Calculated properties

- MgZnPbAs2 (space group P3m1, #156): DFT-r2SCAN principal EFG component V_zz at the Mg site 0.088 ×10²¹ V/m², Mg quadrupolar asymmetry parameter η_Q 0.00, magnitude of e²qQ/h at the Mg site 0.424 MHz, highest NQR transition frequency for Mg 0.127 MHz, principal EFG component V_zz at the Zn site 2.53 ×10²¹ V/m², Zn quadrupolar asymmetry parameter η_Q 0.00